Simulation summary

Within r²SCAN, ScY2H6 [#71] is found to have a total magnetic moment of 0.00 μB/formula unit.

Within r²SCAN, Ru3ULa3 [#161] is found to have a total magnetic moment of 0.00 μB/formula unit.

NiTaP [#189] was studied in r²SCAN, where its total magnetic moment equals 0.00 μB/formula unit.

Within r²SCAN, LaCuSnS3 [P21/m] is found to have a total magnetic moment of 0.00 μB/formula unit.

BiMgO(BO3) [Pbcn] was studied in r2SCAN+rVV10, where its total magnetic moment equals 0.00 μB/formula unit.

Within optB86b-vdW, 2Ha-tantalum diselenide is found to have a total magnetic moment of 0.00 μB/formula unit.

Bi2Ni2Ce [#12] was studied in GGA-PBE, where its total magnetic moment equals 0.00 μB/formula unit.

Ni3IrCo5 [#157] was studied in TASK (remark: another spin order may be lower), where its total magnetic moment equals 12.41 μB/formula unit.

Within r2SCAN+rVV10, Ni2KO4 [#166] (remark: the magnetic order is undecided) is found to have a total magnetic moment of 0.00 μB/formula unit.

schreibersite (triiron phosphide) was studied in GGA-PBE, where its total magnetic moment equals 5.65 μB/formula unit.

Sc4CN [#10] was studied in r²SCAN, where its total magnetic moment equals 0.00 μB/formula unit.

Sn2Pb13Ta2Se3 [#187] was studied in r²SCAN, where its total magnetic moment equals 0.00 μB/formula unit.

V3Ru2 [P4/mmm] was studied in r²SCAN, where its total magnetic moment equals 0.00 μB/formula unit.

Within r²SCAN, NiCoMg [#38] is found to have a total magnetic moment of 1.99 μB/formula unit.

NiVP2O8 [P21/m] was studied in r²SCAN (remark: other calculations of this phase find no net moment), where its total magnetic moment equals 1.00 μB/formula unit.

Within r2SCAN+rVV10, SnBa3I2 [#12] is found to have a total magnetic moment of 0.00 μB/formula unit.